| compound | symmetry | theory | result |
|---|---|---|---|
| In2Ti2O7 | #12 | MACE-MPA-0 (machine-learned potential) | unit-cell volume (22 atoms) 312.4 Å³ |
| NiAs-type PtPb | - | BEEF-vdW | unit cell volume (Z = 2) 96.12 Å³ |
| Pb2TeSe | #123 | LDA | volume of the conventional unit cell 120.9 Å³; number of formula units Z 1 |
| Ca2La2Ir | #123 | PBEsol | cell volume V (5 atoms) 177.7 Å³ |
| LaZnSbO | #129 | PBE | unit-cell volume 174.1 Å³; number of formula units Z 2 |
| cuprous oxide (Cu2O) | #224 | PBE | volume of the unit cell 79.43 Å³; number of atoms in the cell 6; volume per atom 13.24 Å³ |
| AlAsSiS | #156 | rev-vdW-DF2 | unit cell volume (4 atoms) 90.60 Å³ |
| Mo2WS6 | #8 | LDA | unit cell volume (Z = 2) 303.4 Å³; volume per atom 16.86 Å³ |